According to DD-RSH-CAM, interstitial H in CaCrO4 (I41/amd) has a transition level above valence band (+1/0) of 2.27 eV and a transition level below conduction band (+1/0) of 3.29 eV.
According to r²SCAN+rVV10, C2H3AgN4 (C2/c) has a mean electron effective mass of 1.80 m_e.
According to r²SCAN+U, the tapiolite iron(II) tantalate (110) surface (top layer 2 O, then O) has an outer atoms move out from slab middle (O) of -0.04 Å.
At the r²SCAN+rVV10 level, lanthanum oxybromide (001) [P4/nmm] on top of tungsten (100) [Im-3m] (remark: this method missed its lab check) shows a static permittivity of the film along the normal of 11.1.
According to r²SCAN+rVV10, the AuCrTe4 (10-1) surface (P2/m) (top layer half a plane of Cr, then Te) has an outer atoms move out from slab middle (Cr) of -2.57 Å.
According to r²SCAN, CoAsTe (P2_1/c) has an interband ε2 (3 eV) of 24 and an interband ε2 (5 eV) of 9.6.
At the r²SCAN+rVV10 with HSE06 band edges level, the H_i defect in ZrSnF6 (P2/c) (growth conditions giving the lowest defect formation energy) (remark: further charges may be stable) shows a formation energy with Fermi level at valence band top (charge +1) of -1.06 eV and a formation energy with Fermi level at valence band top (charge -1) of 5.33 eV.
According to r²SCAN, Y2MgPd4Ge3 (P-4m2) has a plasma frequency of 4.04 eV, a rms Fermi velocity of 4.79 ×10⁵ m/s, a resistivity times mean free path of 15.0 ×10⁻¹⁶ Ω m², a lowest plasma frequency of 3.18 eV, a highest plasma frequency of 4.40 eV and a resistivity times mean free path along best axis of 12.4 ×10⁻¹⁶ Ω m².
At the HSE level, MgMoF5 (C2/c) shows a calculated band gap of 4.0 eV.
At the r²SCAN level, Zr6CuC4 (Cmcm) shows a unscreened plasma energy of free electrons of 2.24 eV, a least unscreened plasma energy over polarisations of 1.63 eV, a lowest plasmon of 18.78 eV, a sunlight absorbed by an opaque piece of 50 %, a daylight through a 10 nm film of 34 % and a width of hyperbolic range of 0.00 eV.
At the r²SCAN level, NaIn(TeO3)2 (Pbca) shows an energy above hull of 0.0 meV/atom, a cohesive energy of 3.96 eV/atom, a density of 5.37 g/cm³ and a formation energy with spin-orbit coupling of -1.447 eV/atom.
At the r²SCAN level, ordered PtGe0.75Si0.25 (Pm) shows an elastic constant (C11) of 242 GPa, an elastic constant (C12) of 134 GPa, an elastic constant (C13) of 122 GPa, an elastic constant (C22) of 222 GPa, an elastic constant (C23) of 128 GPa and an elastic constant (C33) of 241 GPa.
At the r²SCAN+rVV10 with HSE06 band edges level, the H_i defect in Y4GeTe4 (C2/m) (growth conditions giving the lowest defect formation energy) shows a formation energy with Fermi level in mid gap of 0.91 eV.
According to r²SCAN, B2 FeCo has a magnetisation of 2.46 T and a spin polarisation at Fermi level of -18 %. Experiment gives FeCo (Pm-3m) a saturation magnetisation of 2.433 T (wairauite).
At the HSE level, cobalt sulfarsenide (Pmn2_1) shows a calculated smallest direct gap of 1.749 eV.
At the r²SCAN level, AcZnPa2N5 (I4/mcm) shows a field gradient Vzz (Zn) of -5.03 ×10²¹ V/m², a field gradient's asymmetry (Zn) of 0.00, a quadrupole coupling size (Zn) of 14.9 MHz, a highest NQR line (Zn) of 4.46 MHz, a field gradient Vzz (Ac) of -15.5 ×10²¹ V/m² and a field gradient's asymmetry (Ac) of 0.00.
According to r²SCAN, Au2GaAl3 (P-4m2) has a wavelength (dip in reflectance) of 530 nm and a reflectance (dip in reflectance) of 26 %.
At the r²SCAN level, ordered K0.5Na0.5AgC2N2 (P2/m) (external pressure of 2 GPa) shows a calculated smallest direct gap of 3.129 eV.
According to r²SCAN+rVV10, the (110) surface of RbNaHfTeO6 (F-43m) has a surface energy of 1.8 J/m2.
According to r²SCAN, Ce4Mo4Al7C3 (P-1) has an electrons per atom (filled shells, Ce 5d) of 2.5, a band centre from the Fermi level (filled shells, Ce 5d) of -2.38 eV, an electrons per atom (filled shells, Ce 4f) of 1.0, a band centre from the Fermi level (filled shells, Ce 4f) of -0.52 eV, an electrons per atom (filled shells, Mo 4d) of 5.1 and a band centre from the Fermi level (filled shells, Mo 4d) of -2.93 eV.
According to r²SCAN with HSE06 band edges, the V_Si defect in Ru3Al2Si3 (P-1) (2i site at (0.27, 0.03, 0.52)) has a transition level above valence band (0/-1) of 0.00 eV, a transition level below conduction band (0/-1) of 0.60 eV, a transition level above valence band (-1/-2) of 0.01 eV, a transition level below conduction band (-1/-2) of 0.59 eV, a transition level above valence band (-2/-3) of 0.02 eV and a transition level below conduction band (-2/-3) of 0.58 eV.
At the r²SCAN + spin-orbit coupling level, electrons in BiSiTe3 (R-3) (remark: The undoped crystal's own electrons and holes change the coefficient by 10 μV/K or more up to 10¹⁸ per cm³ at 600 K and up to 10¹⁹ at 900 K, and the second set's often at heavier doping and lower temperature too. Those values hang on the gap, and on giving electrons and holes the same relaxation time. r2SCAN usually makes a gap too narrow. HSE06 gives these bands a gap of 0.39 eV) shows a Seebeck coefficient at 300 K (doping 1e+18 per cm³) of -275 μV/K, a Seebeck coefficient at 300 K (doping 1e+19 per cm³) of -125 μV/K, a Seebeck coefficient at 300 K (doping 1e+20 per cm³) of -63 μV/K and a Seebeck coefficient at 300 K (doping 1e+21 per cm³) of -23 μV/K.
At the r²SCAN level, Nb2Si (I4/mcm) shows a net magnetic moment of 0.0 μB/atom.
At the r²SCAN+rVV10 level, NH4F·NH3 (Pca2_1) shows a nearest neighbours (N–H) of 1.02 Å and a nearest neighbours (H–F) of 1.67 Å.